Simulation summary

r²SCAN gives CaMg7Cu5 [Imm2] a formation energy relative to the convex hull of 50 meV per atom, an energy of cohesion of 2.64 eV per atom, a density of states at the Fermi level of 0.38 per eV per atom, a bare Sommerfeld coefficient of 11.7 mJ/(mol K²) and a density ρ of 3.80 g/cm3.
a learned potential, harmonic, at constant volume, without any electrons' part, on a structure that the potential relaxed and DFT didn't predicts that Ti5ON4 [I4/m] has a MLIP harmonic CV(298 K) of 184 J/(mol K).
r²SCAN predicts that YScCSe [P-3m1] has a formation energy relative to the convex hull of 41 meV per atom, an energy of cohesion of 5.93 eV per atom, a density of states at the Fermi level of 0.02 per eV per atom, a bare Sommerfeld coefficient of 0.20 mJ/(mol K²) and a density ρ of 5.09 g/cm3.
r²SCAN gives Mg6Rh2Cu [P42/mnm] a formation energy relative to the convex hull of 45 meV per atom, an energy of cohesion of 3.07 eV per atom, a density of states at the Fermi level of 0.41 per eV per atom, a bare Sommerfeld coefficient of 8.64 mJ/(mol K²) and a density ρ of 4.57 g/cm3.
r²SCAN predicts that Ag₂SiS₃ [P2₁/c, no. 14] has a Cv (T = 50 K) of 53.4 J/(mol K), a Cv (T = 100 K) of 85.8 J/(mol K), a Cv (T = 200 K) of 118.8 J/(mol K), a Cv (T = 298 K) of 132.6 J/(mol K), a Cv (T = 600 K) of 144.6 J/(mol K) and a Cv (T = 1000 K) of 147.6 J/(mol K).
r²SCAN gives Mg₂Ni₅Si₄ [Fmmm, no. 69] a formation energy relative to the convex hull of 91 meV per atom, an energy of cohesion of 4.51 eV per atom, a density of states at the Fermi level of 0.39 per eV per atom, a bare Sommerfeld coefficient of 10.1 mJ/(mol K²) and a density ρ of 5.05 g/cm3.
PBEsol+DMFT predicts that CoIr₃Ge₂ [P6̄m2, no. 187] has a γel of 11.814 mJ/(mol K²).
r²SCAN gives Ba₄ZrN₄ [P1̄, no. 2] a vib. entropy (50 K) of 46.8 J/(mol K), a vib. entropy (100 K) of 117.0 J/(mol K), a vib. entropy (200 K) of 224.1 J/(mol K), a vib. entropy (298 K) of 300.6 J/(mol K), a vib. entropy (600 K) of 447.3 J/(mol K) and a vib. entropy (1000 K) of 558.9 J/(mol K).
r2SCAN+DMFT at 600 K with a fixed double counting gives Sc2Co2NiCuIn2 [P-4m2] (double counting: fixed, bands: r2scan, kelvin: 600) a magnetic-ion character at the poorer band edge in DMFT, set to 0 if gapless or if a wide band determines the gap of 0.00 % and an electronic heat capacity coefficient by DMFT of 24.8 mJ/(mol K²).
r²SCAN gives Sc₅TiIr₆ [Immm, no. 71] a formation energy relative to the convex hull of 24 meV per atom, an energy of cohesion of 6.70 eV per atom, a density of states at the Fermi level of 0.59 per eV per atom, a bare Sommerfeld coefficient of 16.6 mJ/(mol K²), a density ρ of 12.08 g/cm3 and an E_form (SOC) of -1.053 eV per atom.
r2SCAN+rVV10 gives In₂AsP [I4̄2d, no. 122] a Cv (T = 50 K) of 33.2 J/(mol K), a Cv (T = 100 K) of 60.4 J/(mol K), a Cv (T = 200 K) of 84.8 J/(mol K), a Cv (T = 298 K) of 92.4 J/(mol K), a Cv (T = 600 K) of 98.0 J/(mol K) and a Cv (T = 1000 K) of 99.2 J/(mol K).
GGA-PBEsol predicts that tantalum diphosphide (TaP2) [P1̄, no. 2] has an average linear thermal expansion coefficient at 300 K of 5.047 ppm/°C, a Grüneisen parameter at 300 K of 1.157, an isobaric heat capacity at 300 K of 64.77 J/(mol K) and an entropy S at T = 298.15 K of 67.89 J/(mol K).
PBEsol+DMFT predicts that niobium monosulfide (NbS) [P6̄m2, no. 187] has a γel of 3.650 mJ/(mol K²).
r2SCAN+rVV10 gives Hf₁₆.₇Zr₁₀.₅Ba₉.₁O₆₃.₆ glass (remark: a learned potential made the glass) a lattice vibrational entropy at 300 K of 2.72 k_B per atom and a zero-point energy of 62.0 meV per atom.
harmonic phonons (r2SCAN, with PBEsol+U's Born charges) gives Ba₃Cr₂S₆ [R3̄c, no. 167] an upper bound over lower bound of the lowest forbidden phonon frequency range (DFT-r2SCAN, 1 if there is none) of 1, a r2SCAN zero-point vibrational energy of 33.9 meV per atom, a phonon entropy at 298 K calculated with r2SCAN of 355 J/(mol K) and a molar heat capacity at constant volume at 298 K (harmonic, r²SCAN) of 254 J/(mol K).
PBEsol+DMFT predicts that Ti₃Co₆Ni₂Pt [C2/m, no. 12] has a γel of 62.23 mJ/(mol K²).